Simulation summary

compound  space group  functional  frequency of the lowest Γ-point optical mode (negative values denote imaginary frequencies) [1/cm]
Zn4TaPN6  Cm, #8  HSE06  116.3